DFT results

formula & space group & case & method & superconducting temperature by isotropic Eliashberg theory in r2SCAN, with any correction for spin-orbit coupling [K] \\
\hline
ScTiAl6 & Fm-3m, No. 225 & spin-orbit: if heavy & isotropic Eliashberg theory in r2SCAN & 0.0 \\
NiCu3Be4 & Im-3m, No. 229 & spin-orbit: if heavy & isotropic Eliashberg theory in r2SCAN & 0.1 \\
Mo3GeB4 & P-6m2, No. 187 & spin-orbit: if heavy & isotropic Eliashberg theory in r2SCAN & 6.4 \\
Y2MgGe2 & P4/mbm, No. 127 & - & isotropic Eliashberg theory in r2SCAN & 0.0 \\
CoNi4Zn2Si8 & I4/m & spin-orbit: if heavy & isotropic Eliashberg theory in r2SCAN & 1.2 \\